Simulation summary

r2SCAN with spin–orbit coupling run on tetragonal Ag2CdSiTe4 in #121, hole-type charge carriers (remark: The undoped crystal's own electrons and holes change the coefficient by 10 μV/K or more up to 10¹⁸ per cm³ at 600 K and up to 10¹⁹ at 900 K, and the second set's often at heavier doping and lower temperature too. Those values, of which some even have their sign reversed, hang on the gap, and on giving electrons and holes the same relaxation time. r2SCAN usually makes a gap too narrow. HSE06 gives these bands a gap of 0.90 eV) finished: S at carrier concentration 1e+18 cm⁻³ and T = 300 K = 388 μV K⁻¹, S at carrier concentration 1e+19 cm⁻³ and T = 300 K = 221 μV K⁻¹, S at carrier concentration 1e+20 cm⁻³ and T = 300 K = 109 μV K⁻¹, S at carrier concentration 1e+21 cm⁻³ and T = 300 K = 52 μV K⁻¹
HSE06 with spin–orbit coupling run on chalcopyrite CdP2Si, hole-type charge carriers finished: S at carrier concentration 1e+18 cm⁻³ and T = 300 K = 413 μV K⁻¹, S at carrier concentration 1e+19 cm⁻³ and T = 300 K = 238 μV K⁻¹, S at carrier concentration 1e+20 cm⁻³ and T = 300 K = 150 μV K⁻¹, S at carrier concentration 1e+21 cm⁻³ and T = 300 K = 88 μV K⁻¹